Simulation summary

PmMg2Ir (Cmcm), (001) surface by RPA, on RPBE's structures => RPA adsorption energy of CO -1.22 eV